At the r2SCAN level, rhombohedral Y$_2$(CN$_2$)$_3$ [R-3c] shows a unit cell volume (hexagonal axes) of 1072 Å³, a number of atoms in the cell of 66 and a volume per atom of 16.24 Å³.
At the PBEsol level, Rb2TiF6 [Fm-3m] shows a unit cell volume of 628.6 Å³, a number of atoms in the cell of 36 and a volume per atom of 17.46 Å³.
At the SCAN level, hexagonal CaAuBi [P6$_3$/mmc] shows a unit cell volume of 160.0 Å³ and a number of formula units Z of 2.
At the OFR2 level, tetragonal VCo$_2$Zn [P4/mmm] shows a unit cell volume of 45.41 Å³ and a number of atoms in the cell of 4.
According to r2SCAN, hexagonal CaGaAl [P-6m2] has a unit cell volume of 68.34 Å³, a number of atoms in the cell of 3 and a volume per atom of 22.78 Å³.
At the r2SCAN level, orthorhombic NpAl$_4$ [Imma] shows a unit cell volume (Z = 4) of 379.8 Å³.
At the r2SCAN level, Ba2Cu2PBiO [Cm] shows a unit cell volume (Z = 2) of 343.2 Å³.
According to SevenNet-l3i5 (machine-learned potential), monoclinic CdHfO$_3$ [C2/m] has a unit cell volume of 283.6 Å³, a number of atoms in the cell of 20 and a volume per atom of 14.18 Å³.
According to WC, cubic MoTlCl$_6$ [Fm-3m] has a unit cell volume of 1304 Å³, a number of atoms in the cell of 32 and a volume per atom of 40.75 Å³.
According to MACE-MPA-0 (machine-learned potential), tetragonal Pb$_2$ZrTiO$_6$ [P4mm] has a unit cell volume of 146.8 Å³, a number of atoms in the cell of 10 and a volume per atom of 14.68 Å³.
According to PBEsol, Pt3Se4S4 [R3] has a unit cell volume (hexagonal axes, 33 atoms) of 626.5 Å³ and a volume per atom of 18.98 Å³.
At the PET-OMat-S (machine-learned potential) level, TiGaSb [Fdd2] shows a unit cell volume of 452.0 Å³, a number of formula units Z of 8 and a volume per atom of 18.83 Å³.
According to PBEsol, tetragonal MnAlSi [P4/nmm] has a unit cell volume (Z = 2) of 81.91 Å³ and a volume per atom of 13.65 Å³.
At the PBEsol level, orthorhombic Li$_2$RuO$_3$ [Immm] (remark: doubtful) shows a unit cell volume (12 atoms) of 102.5 Å³.
According to LDA, monoclinic RbNaCdO$_2$ [C2/m] has a unit cell volume of 349.7 Å³, a number of formula units Z of 4 and a volume per atom of 17.48 Å³.
At the MS1 level, BaTeBr [Immm] shows a unit cell volume of 488.9 Å³, a number of atoms in the cell of 12 and a volume per atom of 40.74 Å³.
According to r²SCAN+rVV10, Ge4Se9 [Pca21] has a unit cell volume of 1517 Å³ and a number of formula units Z of 4.
At the PET-MAD-S 1.6 (machine-learned potential) level, double perovskite Cs$_2$AgInF$_6$ [Fm-3m] shows a unit cell volume (40 atoms) of 744.7 Å³.
At the PBEsol level, rhombohedral GeIrF$_6$ [R-3] (remark: doubtful: this method may have relaxed the cell to another structure than the given one) shows a unit cell volume (hexagonal axes) of 320.7 Å³ and a number of formula units Z of 3.
According to PET-OMAD-S (machine-learned potential), hexagonal SrPt$_5$ [P6/mmm] has a unit cell volume of 109.7 Å³ and a number of atoms in the cell of 6.
At the PBEsol level, tetragonal SrCoMgGa$_2$ [P4/mmm] shows a unit cell volume (5 atoms) of 101.1 Å³.
According to r2SCAN, W3P [I-42m] has a unit cell volume (Z = 8) of 466.5 Å³ and a volume per atom of 14.58 Å³.
At the r2SCAN level, monoclinic Ga$_6$PN$_5$ [Cm] shows a unit cell volume of 315.0 Å³, a number of formula units Z of 2 and a volume per atom of 13.13 Å³.
According to revPBE+D3(BJ), trigonal CaGaGeH [P3m1] has a unit cell volume of 67.25 Å³, a number of atoms in the cell of 4 and a volume per atom of 16.81 Å³.